Compound & Symmetry & Case & Theory & Result \\
\hline
lithiowodginite (Ta3LiO8) & - & titanium dopant on a tantalum site (TiTa), Wyckoff position 8f (0.24, 0.09, 0.75) & r2SCAN with HSE06 band edges & charge-state transition level (+3/+2) referenced to the VBM 0.76 eV; charge-state transition level (+3/+2) under the CBM 4.18 eV; charge-state transition level (+2/+1) referenced to the VBM 0.76 eV; charge-state transition level (+2/+1) under the CBM 4.18 eV; charge-state transition level (+1/−1) referenced to the VBM 1.16 eV; charge-state transition level (+1/−1) under the CBM 3.78 eV \\
Fe2SrO4 & #11 & absolute temperature 600 K & r2SCAN+U & cutoff frequency for 50% of the phonon heat transport 66 cm^-1; cutoff frequency for 90% of the phonon heat transport 216 cm^-1 \\
wurtzite-derived MoZn3N4 & - & absolute temperature 300 K & r²SCAN & phononic part of the thermal conductivity 31 W/(m·K); lattice thermal conductivity κl in the absence of isotopic disorder 34 W/(m·K); lattice thermal conductivity at a grain size of 100 nm 12 W/(m·K); thermal diffusivity due to phonons 12 mm²/s; isochoric heat capacity per unit volume 2.58 MJ/(m³ K); anharmonic linewidth/frequency (heat-capacity-weighted, %) 1.1 \\
Ta5TiC6 & #12 & - & r²SCAN & unscreened plasma frequency 7.09 eV; Fermi-surface rms average of vF 8.40 ×10⁵ m/s; resistivity–mean free path product (ρλ) 8.48 ×10⁻¹⁶ Ω m²; ħω_p,min 6.82 eV; ωp,max 7.25 eV; resistivity × MFP along the best axis 8.11 ×10⁻¹⁶ Ω m² \\
AlSiCN & #156 & - & r2SCAN shifted to the HSE06 gap & direct optical absorption onset E_onset at 1 μm⁻¹ 5.69 eV; calculated onset–gap separation (E_onset − E_gap) 1.28 eV; direct optical absorption onset E_onset at 10 μm⁻¹ 5.77 eV; direct optical absorption coefficient α at λ = 589 nm 0.00 per μm; theoretical maximum power conversion efficiency of a 0.5 μm thick solar cell from direct absorption 0.0 % \\
K2CuSe2O8 & #2 & - & r2SCAN+U & site-averaged Cu spin moment (incl. induced contributions) 1 Bohr magnetons \\
MgScInS4 & Imma & - & r²SCAN & high-frequency relative permittivity 6.18; ε0 − ε∞ 7.24; index of refraction 2.49; birefringence 0.035; below-gap reflectance 0.182; electronic polarisability 23.1 Å³ per formula unit \\
PbNaFrF6 & #149 & - & r2SCAN shifted to the HSE06 gap & refractive index in the long-wavelength limit 1.44; high-frequency relative permittivity 2.09; refractive index at 589 nm 1.46; Δn (long-wavelength limit) 0.002; birefringence (λ = 589 nm) 0.002; V-number 48 \\